Calculated properties

Formula; Space group; Theory; Remark; Magnetic moment [μB/formula unit]
Co5Al; P-62m; GGA-PBEsol; -; 6.63
Ti2TcAl intermetallic; Fm-3m, #225; r²SCAN; -; 0.00
CoPt3; Pm-3m; GAM; -; 3.50
ScAl4Bi4 intermetallic; P2/m, #10; r2SCAN+rVV10; -; 0.00
Mn2FeAs; F-43m; r²SCAN; -; 0.00
Ta2FeNi; Amm2; r²SCAN; -; 0.00
tantalum technetium germanide (Ta11TcGe24); C2, #5; r²SCAN; -; 0.00
Co4Sc3Cr2V3O16; P1; r²SCAN; -; 0.00
manganese metagermanate; P63/mmc, #194; r²SCAN; -; 0.00
barium zinc sulfide (BaZn2S3); Cc, #9; r²SCAN; -; 0.00
TiNiCo2 intermetallic; P4/mmm, #123; LAK; doubtful; 1.80
KCuC2N2; C2/m, #12; r²SCAN; -; 0.00
Sr2Cu2CrO5; Immm; PBE+U; -; 0.00
zirconium antimonide (Zr3Sb4); I-43d, #220; r2SCAN+rVV10; -; 0.00
Ti3VO8; P-4m2; rSCAN; another spin order may be lower; 1.00
Hg2TeI2; I-42d; r2SCAN+rVV10; -; 0.00
CsSeS; P21/c, #14; r2SCAN+rVV10; -; 0.00
PdPt4Ni3 intermetallic; P4mm, #99; LDA; another spin order may be lower; 2.56
hafnium titanium oxide (Hf2TiO6); C2/m, #12; r2SCAN+U; -; 0.00
V6GeSi; Pm-3; GGA-PBEsol; -; 0.00
copper cobalt selenide (CuCo4Se8); F-43m, #216; r²SCAN; -; 0.00
wurtzite aluminum antimonide; -; r²SCAN; -; 0.00
VNaSi2O6; Pbcn, #60; r2SCAN+U; -; 0.00
BaPd2As2; P4/mmm; r²SCAN; -; 0.00